Calculated properties

Formula & Space group & System & Functional & Remark & Result \\
\hline
Pbam Bi2Al4O9(010) on I-42d CuAlS2(101) & - & - & r²SCAN+rVV10 & - & work of separation 0.572 J/m²; shortest distance across 1.76 Å; interface dipole -1.57 eV \\
Cr2N & P21/c & - & DFT-r2SCAN & - & states at the Fermi level per eV per atom of its element (Cr 3d) 0.21; states at the Fermi level per eV per atom of its element (N 2p) 0.035 \\
Ba8As5Br & I-4 & - & r²SCAN+rVV10 & - & calculated band gap 1.34 eV \\
Dy2OS2 & P2_1/c & fluorine dopant on an oxygen site, growth conditions giving the lowest defect formation energy & r²SCAN with HSE06 band edges & further charges may be stable & formation energy with Fermi level at valence band top (charge +1) -2.15 eV \\